Computed values

* Ra2ZnIrO6 [Fm-3m]: r2SCAN meta-GGA mean atoms-in-molecules (AIM) charge on Ra 1.65 e, mean atoms-in-molecules (AIM) charge on Zn 1.42 e, mean atoms-in-molecules (AIM) charge on Ir 2.17 e, mean atoms-in-molecules (AIM) charge on O -1.15 e
* SrCr3Ti4O12 [#204]: r2SCAN+U mean atoms-in-molecules (AIM) charge on Sr 1.59 e, mean atoms-in-molecules (AIM) charge on Cr 1.49 e, mean atoms-in-molecules (AIM) charge on Ti 2.39 e, mean atoms-in-molecules (AIM) charge on O -1.30 e
* Pa2PN5 [#15]: r2SCAN meta-GGA mean atoms-in-molecules (AIM) charge on Pa 2.72 e, mean atoms-in-molecules (AIM) charge on P 3.57 e, mean atoms-in-molecules (AIM) charge on N -1.80 e
* Mn2RhS4 [#12]: r2SCAN meta-GGA mean atoms-in-molecules (AIM) charge on Mn 1.27 e, mean atoms-in-molecules (AIM) charge on Rh 0.57 e, mean atoms-in-molecules (AIM) charge on S -0.78 e